DFT results

Within r2SCAN+rVV10, matlockite-type barium fluorobromide in P4/nmm (300 K) is found to have an ω at 50% κph accumulation of 55 1/cm and an ω at 90% κph accumulation of 106 1/cm.
Within r2SCAN+rVV10, Gd2GeI2 in P-3m1 (at 600 K) is found to have an ω at 50% κph accumulation of 42 1/cm and an ω at 90% κph accumulation of 98 1/cm.
Within DFT (r2SCAN), HgBeSe₂ in I-42d (300 K) is found to have an ω at 50% κph accumulation of 22 1/cm and an ω at 90% κph accumulation of 119 1/cm.
β-MnS in F-43m (at 300 K) was studied in DFT (r2SCAN), where its ω at 50% κph accumulation equals 48 1/cm and its ω at 90% κph accumulation equals 82 1/cm.
indium titanate in Cmcm (300 K) was studied in DFT (r2SCAN), where its ω at 50% κph accumulation equals 54 1/cm and its ω at 90% κph accumulation equals 193 1/cm.
Within DFT (r2SCAN), Ca₂MnN₃ in C2/c (300 K) is found to have an ω at 50% κph accumulation of 85 1/cm and an ω at 90% κph accumulation of 310 1/cm.
Within DFT (r2SCAN), Ca₃AlP₃ in Pnma (300 K) is found to have an ω at 50% κph accumulation of 73 1/cm and an ω at 90% κph accumulation of 192 1/cm.
Within r2SCAN+U, CoSnO3 in R-3 (at 300 K) is found to have an ω at 50% κph accumulation of 62 1/cm and an ω at 90% κph accumulation of 182 1/cm.
Within DFT (r2SCAN), monoclinic copper(II) fluoride (300 K) is found to have an ω at 50% κph accumulation of 83 1/cm and an ω at 90% κph accumulation of 268 1/cm.
AgNiAlF6 in P-31c (at 300 K) was studied in r2SCAN+U, where its ω at 50% κph accumulation equals 59 1/cm and its ω at 90% κph accumulation equals 249 1/cm.
Sr2Cu2HfS5 in C2/m (at 300 K) was studied in DFT (r2SCAN), where its ω at 50% κph accumulation equals 46 1/cm and its ω at 90% κph accumulation equals 112 1/cm.
BaFeSi₄O₁₀ in P2₁2₁2 (300 K) was studied in r2SCAN+U, where its ω at 90% κph accumulation equals 553 1/cm.
Within r2SCAN+rVV10, CuGaBrCl3 in P1 (at 300 K) is found to have an ω at 50% κph accumulation of 27 1/cm and an ω at 90% κph accumulation of 44 1/cm.
Ag₂In₂GeS₆ in Cc (300 K) was studied in DFT (r2SCAN), where its ω at 50% κph accumulation equals 19 1/cm and its ω at 90% κph accumulation equals 59 1/cm.
GaSiPS in P3m1 (300 K) was studied in r2SCAN+rVV10, where its ω at 50% κph accumulation equals 79 1/cm and its ω at 90% κph accumulation equals 168 1/cm.
potassium tetrasilicate in P6₃/m (300 K) was studied in DFT (r2SCAN), where its ω at 50% κph accumulation equals 81 1/cm and its ω at 90% κph accumulation equals 383 1/cm.
BiGaSeO₆ in P-31c (600 K) was studied in DFT (r2SCAN), where its ω at 50% κph accumulation equals 63 1/cm and its ω at 90% κph accumulation equals 322 1/cm.
γ-germanium nitride (600 K) was studied in DFT (r2SCAN), where its ω at 50% κph accumulation equals 83 1/cm and its ω at 90% κph accumulation equals 246 1/cm.
CsHo₂Ag₃Te₅ in Cmcm (300 K) was studied in r2SCAN+rVV10, where its ω at 50% κph accumulation equals 21 1/cm and its ω at 90% κph accumulation equals 56 1/cm.
Within DFT (r2SCAN), InAsO₄·H₂O in P-1 (300 K) is found to have an ω at 50% κph accumulation of 53 1/cm.
Within DFT (r2SCAN), CaP₂N₄ in Cc (600 K) is found to have an ω at 50% κph accumulation of 100 1/cm and an ω at 90% κph accumulation of 619 1/cm.
SrB₂S₄ in Cccm (300 K) was studied in DFT (r2SCAN), where its ω at 50% κph accumulation equals 115 1/cm and its ω at 90% κph accumulation equals 278 1/cm.
Within DFT (r2SCAN), KGdPdO₃ in C2/m (300 K) is found to have an ω at 50% κph accumulation of 51 1/cm and an ω at 90% κph accumulation of 197 1/cm.
La₄NiCo₃O₁₂ in P-1 (600 K) was studied in r2SCAN+U, where its ω at 50% κph accumulation equals 64 1/cm and its ω at 90% κph accumulation equals 288 1/cm.
Within DFT (r2SCAN), strontium orthogermanate in P2₁/c (600 K) is found to have an ω at 50% κph accumulation of 53 1/cm and an ω at 90% κph accumulation of 214 1/cm.
marcasite-type ruthenium dinitride (600 K) was studied in DFT (r2SCAN), where its ω at 50% κph accumulation equals 125 1/cm and its ω at 90% κph accumulation equals 243 1/cm.
Within DFT (r2SCAN), Ba₃P₆O₆N₈ in P-3 (600 K) is found to have an ω at 50% κph accumulation of 70 1/cm and an ω at 90% κph accumulation of 545 1/cm.
AuGeP in C2 (600 K) was studied in DFT (r2SCAN), where its ω at 50% κph accumulation equals 48 1/cm and its ω at 90% κph accumulation equals 82 1/cm.
Within DFT (r2SCAN), YGaO₃ in C2/c (600 K) is found to have an ω at 50% κph accumulation of 61 1/cm and an ω at 90% κph accumulation of 202 1/cm.
MgSb in Pbca (at 300 K) was studied in r2SCAN+rVV10, where its ω at 50% κph accumulation equals 30 1/cm and its ω at 90% κph accumulation equals 83 1/cm.
Cu₄MnSi₂S₇ in C2 (600 K) was studied in DFT (r2SCAN), where its ω at 50% κph accumulation equals 33 1/cm and its ω at 90% κph accumulation equals 58 1/cm.
Within r2SCAN+rVV10, cadmium sulfide in R3m (300 K) is found to have an ω at 50% κph accumulation of 35 1/cm and an ω at 90% κph accumulation of 72 1/cm.